DFT results

We ran PBEsol+DMFT on intermetallic Sc$_{3}$RhIn$_{2}$ [#123] and found that its electronic heat capacity coefficient γ is 10.056 mJ/(mol K²). We ran r2SCAN on lanthanum cobalt iridium arsenide (La$_{2}$Co$_{3}$IrAs$_{4}$) [#115] and found that its energy above hull is 118 meV/atom, its cohesive energy is 4.85 eV/atom, its states at Fermi level is 0.47 per eV per atom, its unenhanced Sommerfeld coefficient is 11.0 mJ/(mol K²), its density is 9.16 g/cm³ and its formation energy with spin-orbit coupling is -0.781 eV/atom.